At the r2SCAN level, Y2Pt2Sn (C2/c, #15) shows a nearest neighbours (Pt–Pt) of 2.63 Å, a nearest neighbours (Pt–Sn) of 2.74 Å and a nearest neighbours (Y–Pt) of 2.94 Å.

At the r²SCAN+rVV10 level, C14H10CdN6Zn (Cccm, #66) shows a nearest neighbours (C–H) of 1.08 Å, a nearest neighbours (C–N) of 1.16 Å, a nearest neighbours (Zn–C) of 1.99 Å and a nearest neighbours (Cd–N) of 2.33 Å.

At the r²SCAN+U level, NaNp2F8 (C2/m, #12) shows a nearest neighbours (Np–F) of 2.23 Å and a nearest neighbours (Na–F) of 2.28 Å.

According to r2SCAN, Mg2AgIn (P4/mmm, #123) has a nearest neighbours (Mg–Ag) of 3.00 Å and a nearest neighbours (Mg–In) of 3.00 Å.

According to r²SCAN+U+rVV10, YFeF6 (C2/m, #12) has a nearest neighbours (Fe–F) of 1.91 Å and a nearest neighbours (Y–F) of 2.15 Å.

According to r2SCAN, Li2GdTmF8 (I-4, #82) has a nearest neighbours (Li–F) of 1.89 Å, a nearest neighbours (Tm–F) of 2.20 Å and a nearest neighbours (Gd–F) of 2.28 Å.

According to r2SCAN, ordered Hf1.5Zr1.5Pt2 (Pm, #6) has a nearest neighbours (Hf–Pt) of 2.63 Å and a nearest neighbours (Zr–Pt) of 2.80 Å.

According to r2SCAN, KYb3F10 (Fm-3m) has a nearest neighbours (Yb–F) of 2.17 Å and a nearest neighbours (K–F) of 2.72 Å.

According to r2SCAN, SbO(AsO4) (C2/c) has a nearest neighbours (As–O) of 1.68 Å and a nearest neighbours (Sb–O) of 1.92 Å.

At the r2SCAN level, Li3CrO4Cl (P4/nmm, #129) shows a nearest neighbours (Cr–O) of 1.64 Å, a nearest neighbours (Li–O) of 2.06 Å and a nearest neighbours (Li–Cl) of 2.30 Å.

At the r2SCAN level, MgHf3Mn2 (P4/mmm) shows a nearest neighbours (Hf–Mn) of 2.64 Å and a nearest neighbours (Mg–Mg) of 3.18 Å.

According to r2SCAN, Zr4SiAs (P4/mcc, #124) has a nearest neighbours (As–As) of 2.70 Å, a nearest neighbours (Si–Si) of 2.70 Å and a nearest neighbours (Zr–Si) of 2.81 Å.